monoclinic Na2Ca3I8 (C2/m, monoclinic) | G0W0@r2SCAN (with r2SCAN's spin-orbit coupling added) | calculated least direct gap by G0W0 with spin-orbit coupling: 5.94 eV | calculated excess of the least direct gap over the band gap by G0W0 with spin-orbit coupling: 0.00 eV
tetragonal AgZn2AlTe4 (I-42m, tetragonal) | G0W0@r2SCAN (with r2SCAN's spin-orbit coupling added) | calculated least direct gap by G0W0 with spin-orbit coupling: 2.10 eV | calculated excess of the least direct gap over the band gap by G0W0 with spin-orbit coupling: 0.00 eV
rhombohedral ScInO3 (R3c, rhombohedral) | G0W0@r2SCAN (with r2SCAN's spin-orbit coupling added) | calculated least direct gap by G0W0 with spin-orbit coupling: 4.80 eV | calculated excess of the least direct gap over the band gap by G0W0 with spin-orbit coupling: 0.00 eV
tetragonal Hf3ZrO8 (P-42m, tetragonal) | G0W0@r2SCAN (with r2SCAN's spin-orbit coupling added) | calculated least direct gap by G0W0 with spin-orbit coupling: 6.68 eV | calculated excess of the least direct gap over the band gap by G0W0 with spin-orbit coupling: 0.08 eV